With r2SCAN, we obtain for Y₈Mg₂In in C2/m a mean atomic volume of 30 Å³/atom.
Calculations on Bi3Se4 in C2/m with r2SCAN+rVV10 yield a G of 9.2 GPa, a Young's modulus of 25.8 GPa, a negative ratio of transverse to axial strain of 0.40, a theoretical density of 7.25 g/cm3, a bulk modulus of 41.0 GPa and a universal elastic anisotropy index of 0.37.
With r2SCAN, we obtain for CeFe₂Ge₂ in I4/mmm a relative change in magnetic moment per unit volumetric strain, (dM/M)/(dV/V) of 0.57 and a bulk modulus of 104 GPa.
Calculations on S in Cc with r2SCAN+rVV10 (remark: elastically unstable) yield an elastic tensor component C11 of 10.4 GPa, an elastic tensor component C12 of 6.9 GPa, an elastic tensor component C13 of 7.9 GPa, an elastic tensor component C22 of 7.0 GPa, an elastic tensor component C23 of 3.7 GPa and an elastic tensor component C33 of 27.2 GPa.